CoPdF6 (R-3), at 600 K
functional: r2SCAN+U
lattice thermal conductivity κ_L: 5.0 W/(m·K)
lattice contribution to thermal conductivity in the isotopically pure limit: 5.0 W/(m·K)
lattice thermal conductivity of a polycrystal with 100 nm grains: 4.1 W/(m·K)
phonon thermal diffusivity D_ph: 1.5 mm²/s
constant-volume heat capacity: 3.25 MJ/(m³ K)
heat-capacity-weighted mean anharmonic linewidth relative to frequency (%): 4.8

AlCu2O7Sr2Y (Ima2, No. 46), T/K = 600
functional: r²SCAN
lattice thermal conductivity κ_L: 1.8 W/(m·K)
lattice contribution to thermal conductivity in the isotopically pure limit: 1.8 W/(m·K)
lattice thermal conductivity of a polycrystal with 100 nm grains: 1.7 W/(m·K)
phonon thermal diffusivity D_ph: 0.60 mm²/s
constant-volume heat capacity: 3.05 MJ/(m³ K)
heat-capacity-weighted mean anharmonic linewidth relative to frequency (%): 7.3

Sc2Se4Zn (Fd-3m, No. 227), T/K = 600
functional: r²SCAN
lattice thermal conductivity κ_L: 3.2 W/(m·K)
lattice contribution to thermal conductivity in the isotopically pure limit: 3.2 W/(m·K)
lattice thermal conductivity of a polycrystal with 100 nm grains: 2.1 W/(m·K)
phonon thermal diffusivity D_ph: 1.9 mm²/s
constant-volume heat capacity: 1.72 MJ/(m³ K)
heat-capacity-weighted mean anharmonic linewidth relative to frequency (%): 3.3

Al2GeN4Zn (I-42m, No. 121), T/K = 600
functional: r²SCAN
κ_L,a: 34 W/(m·K)
κ_lat (b axis): 34 W/(m·K)
c-axis phonon thermal conductivity k_ph: 30 W/(m·K)

marcasite FeS2, T/K = 300
functional: r²SCAN
κ_L,a: 48 W/(m·K)
κ_lat (b axis): 51 W/(m·K)
c-axis phonon thermal conductivity k_ph: 75 W/(m·K)
measured: FeS2 (pyrite, Pa-3): thermal conductivity = 37.9 W/(m K) (273 K), thermal conductivity = 38.9 W/(m K) (single crystal, 295 K)

TbOCl (P4/nmm), at 300 K
functional: r²SCAN
κ_L,a: 7.7 W/(m·K)
κ_lat (b axis): 7.7 W/(m·K)
c-axis phonon thermal conductivity k_ph: 1.6 W/(m·K)

CaO9V4 (P4/n, No. 85), T/K = 600
functional: r2SCAN+U
lattice thermal conductivity κ_L: 4.3 W/(m·K)
lattice contribution to thermal conductivity in the isotopically pure limit: 4.3 W/(m·K)
lattice thermal conductivity of a polycrystal with 100 nm grains: 3.4 W/(m·K)
phonon thermal diffusivity D_ph: 1.4 mm²/s
constant-volume heat capacity: 3.04 MJ/(m³ K)
heat-capacity-weighted mean anharmonic linewidth relative to frequency (%): 2.6

Ge2O5Sr (Cmce, No. 64), T/K = 300
functional: r²SCAN
κ_L,a: 4.7 W/(m·K)
κ_lat (b axis): 2.5 W/(m·K)
c-axis phonon thermal conductivity k_ph: 1.6 W/(m·K)

CoGaMn2 (Imm2, No. 44), T/K = 600
functional: r²SCAN
remark: metallic, and in good metals electrons carry most of the heat; the lattice part leaves out scattering by electrons, so may be too high
κ_L,a: 7.9 W/(m·K)
κ_lat (b axis): 7.1 W/(m·K)
c-axis phonon thermal conductivity k_ph: 6.0 W/(m·K)

Na5P3Sn (P21/c, No. 14), T/K = 300
functional: r²SCAN
κ_L,a: 0.93 W/(m·K)
κ_lat (b axis): 0.75 W/(m·K)
c-axis phonon thermal conductivity k_ph: 0.72 W/(m·K)

MgCoPdO4 (Imma), at 300 K
functional: r2SCAN+U
lattice thermal conductivity κ_L: 24 W/(m·K)
lattice contribution to thermal conductivity in the isotopically pure limit: 24 W/(m·K)
lattice thermal conductivity of a polycrystal with 100 nm grains: 11 W/(m·K)
phonon thermal diffusivity D_ph: 8.6 mm²/s
constant-volume heat capacity: 2.82 MJ/(m³ K)
heat-capacity-weighted mean anharmonic linewidth relative to frequency (%): 0.96

Li2O6PV (Pna21, No. 33), T/K = 300
functional: r²SCAN
lattice thermal conductivity κ_L: 2.3 W/(m·K)
lattice contribution to thermal conductivity in the isotopically pure limit: 2.3 W/(m·K)
lattice thermal conductivity of a polycrystal with 100 nm grains: 2.0 W/(m·K)
phonon thermal diffusivity D_ph: 0.84 mm²/s
constant-volume heat capacity: 2.76 MJ/(m³ K)

CaZn2(PO4)2 (P-1), at 600 K
functional: r²SCAN
κ_L,a: 1.5 W/(m·K)
κ_lat (b axis): 1.2 W/(m·K)
c-axis phonon thermal conductivity k_ph: 1.3 W/(m·K)

Mg5NiO6 (C2/m, No. 12), T/K = 600
functional: r2SCAN+U
κ_L,a: 13 W/(m·K)
κ_lat (b axis): 12 W/(m·K)
c-axis phonon thermal conductivity k_ph: 13 W/(m·K)

CrO7SbY2 (Imma, No. 74), T/K = 600
functional: r2SCAN+U
lattice thermal conductivity κ_L: 2.2 W/(m·K)
lattice contribution to thermal conductivity in the isotopically pure limit: 2.2 W/(m·K)
lattice thermal conductivity of a polycrystal with 100 nm grains: 1.9 W/(m·K)
phonon thermal diffusivity D_ph: 0.69 mm²/s
constant-volume heat capacity: 3.18 MJ/(m³ K)
heat-capacity-weighted mean anharmonic linewidth relative to frequency (%): 7.0

GaO (P41212, No. 92), T/K = 300
functional: r²SCAN
lattice thermal conductivity κ_L: 9.0 W/(m·K)
lattice contribution to thermal conductivity in the isotopically pure limit: 9.0 W/(m·K)
lattice thermal conductivity of a polycrystal with 100 nm grains: 4.9 W/(m·K)
phonon thermal diffusivity D_ph: 4.5 mm²/s
constant-volume heat capacity: 2.01 MJ/(m³ K)
heat-capacity-weighted mean anharmonic linewidth relative to frequency (%): 1.7

I3Sc (R-3, No. 148), T/K = 300
functional: r2SCAN+rVV10
lattice thermal conductivity κ_L: 1.2 W/(m·K)
lattice contribution to thermal conductivity in the isotopically pure limit: 1.2 W/(m·K)
lattice thermal conductivity of a polycrystal with 100 nm grains: 0.99 W/(m·K)
phonon thermal diffusivity D_ph: 1.2 mm²/s
constant-volume heat capacity: 1.06 MJ/(m³ K)
heat-capacity-weighted mean anharmonic linewidth relative to frequency (%): 2.1

Ba2Mn2O5 (Pbam, No. 55), T/K = 300
functional: r2SCAN+U
lattice thermal conductivity κ_L: 6.3 W/(m·K)
lattice contribution to thermal conductivity in the isotopically pure limit: 6.3 W/(m·K)
lattice thermal conductivity of a polycrystal with 100 nm grains: 4.1 W/(m·K)
phonon thermal diffusivity D_ph: 2.6 mm²/s
constant-volume heat capacity: 2.45 MJ/(m³ K)
heat-capacity-weighted mean anharmonic linewidth relative to frequency (%): 1.8

Sr3ScP3 (Pnma), at 300 K
functional: r2SCAN+rVV10
lattice thermal conductivity κ_L: 2.2 W/(m·K)
lattice contribution to thermal conductivity in the isotopically pure limit: 2.2 W/(m·K)
lattice thermal conductivity of a polycrystal with 100 nm grains: 1.7 W/(m·K)
phonon thermal diffusivity D_ph: 1.6 mm²/s
constant-volume heat capacity: 1.40 MJ/(m³ K)
heat-capacity-weighted mean anharmonic linewidth relative to frequency (%): 1.6

CsPdTe (C2/m, No. 12), T/K = 300
functional: r2SCAN+rVV10
remark: metallic, and in good metals electrons carry most of the heat; the lattice part leaves out scattering by electrons, so may be too high
lattice thermal conductivity κ_L: 0.83 W/(m·K)
lattice contribution to thermal conductivity in the isotopically pure limit: 0.83 W/(m·K)
lattice thermal conductivity of a polycrystal with 100 nm grains: 0.70 W/(m·K)
phonon thermal diffusivity D_ph: 0.72 mm²/s
constant-volume heat capacity: 1.15 MJ/(m³ K)
heat-capacity-weighted mean anharmonic linewidth relative to frequency (%): 4.4

LaPO4 (P6222), at 600 K
functional: r²SCAN
lattice thermal conductivity κ_L: 2.2 W/(m·K)
lattice contribution to thermal conductivity in the isotopically pure limit: 2.2 W/(m·K)
lattice thermal conductivity of a polycrystal with 100 nm grains: 1.9 W/(m·K)
phonon thermal diffusivity D_ph: 1.0 mm²/s
constant-volume heat capacity: 2.22 MJ/(m³ K)
heat-capacity-weighted mean anharmonic linewidth relative to frequency (%): 3.7

Ga2O8Si2Sr (P21/c, No. 14), T/K = 300
functional: r²SCAN
lattice thermal conductivity κ_L: 3.0 W/(m·K)
lattice contribution to thermal conductivity in the isotopically pure limit: 3.0 W/(m·K)
lattice thermal conductivity of a polycrystal with 100 nm grains: 2.1 W/(m·K)
phonon thermal diffusivity D_ph: 1.5 mm²/s
constant-volume heat capacity: 2.04 MJ/(m³ K)
heat-capacity-weighted mean anharmonic linewidth relative to frequency (%): 1.6

NiO4ScZn (C2/c, No. 15), T/K = 600
functional: r2SCAN+U
lattice thermal conductivity κ_L: 7.2 W/(m·K)
lattice contribution to thermal conductivity in the isotopically pure limit: 7.2 W/(m·K)
lattice thermal conductivity of a polycrystal with 100 nm grains: 4.6 W/(m·K)
phonon thermal diffusivity D_ph: 2.0 mm²/s
constant-volume heat capacity: 3.55 MJ/(m³ K)
heat-capacity-weighted mean anharmonic linewidth relative to frequency (%): 3.5

GdO24Y15 (C2, No. 5), T/K = 600
functional: r²SCAN
κ_L,a: 5.3 W/(m·K)
κ_lat (b axis): 5.4 W/(m·K)
c-axis phonon thermal conductivity k_ph: 5.5 W/(m·K)

Cu6NbS8Ta (P-4m2, No. 115), T/K = 300
functional: r²SCAN
lattice thermal conductivity κ_L: 4.0 W/(m·K)
lattice contribution to thermal conductivity in the isotopically pure limit: 4.1 W/(m·K)
lattice thermal conductivity of a polycrystal with 100 nm grains: 2.4 W/(m·K)
phonon thermal diffusivity D_ph: 2.2 mm²/s
constant-volume heat capacity: 1.81 MJ/(m³ K)
heat-capacity-weighted mean anharmonic linewidth relative to frequency (%): 2.3

CN (Pnnm, No. 58), T/K = 300
functional: r²SCAN
κ_L,a: 360 W/(m·K)
κ_lat (b axis): 310 W/(m·K)
c-axis phonon thermal conductivity k_ph: 770 W/(m·K)

InN7P4 (Pmn21, No. 31), T/K = 300
functional: r²SCAN
κ_L,a: 4.7 W/(m·K)
κ_lat (b axis): 8.0 W/(m·K)
c-axis phonon thermal conductivity k_ph: 8.0 W/(m·K)

GaNiSe8V3 (R3m, No. 160), T/K = 600
functional: r²SCAN
lattice thermal conductivity κ_L: 1.4 W/(m·K)
lattice contribution to thermal conductivity in the isotopically pure limit: 1.4 W/(m·K)
lattice thermal conductivity of a polycrystal with 100 nm grains: 1.0 W/(m·K)
phonon thermal diffusivity D_ph: 0.71 mm²/s
constant-volume heat capacity: 1.96 MJ/(m³ K)
heat-capacity-weighted mean anharmonic linewidth relative to frequency (%): 4.9

BCs3P2 (C2/c, No. 15), T/K = 300
functional: r2SCAN+rVV10
κ_L,a: 0.60 W/(m·K)
κ_lat (b axis): 0.43 W/(m·K)
c-axis phonon thermal conductivity k_ph: 0.58 W/(m·K)

Mg2N3V (Cmc21, No. 36), T/K = 600
functional: r²SCAN
lattice thermal conductivity κ_L: 16 W/(m·K)
lattice contribution to thermal conductivity in the isotopically pure limit: 16 W/(m·K)
lattice thermal conductivity of a polycrystal with 100 nm grains: 11 W/(m·K)
phonon thermal diffusivity D_ph: 5.1 mm²/s
constant-volume heat capacity: 3.11 MJ/(m³ K)
heat-capacity-weighted mean anharmonic linewidth relative to frequency (%): 1.9

Ni7PtSi8 (P-1, No. 2), T/K = 300
functional: r²SCAN
remark: metallic, and in good metals electrons carry most of the heat; the lattice part leaves out scattering by electrons, so may be too high
κ_L,a: 5.1 W/(m·K)
κ_lat (b axis): 5.1 W/(m·K)
c-axis phonon thermal conductivity k_ph: 4.7 W/(m·K)

wurtzite BeS (P63mc, No. 186), T/K = 300
functional: r²SCAN
κ_L,a: 120 W/(m·K)
κ_lat (b axis): 120 W/(m·K)
c-axis phonon thermal conductivity k_ph: 120 W/(m·K)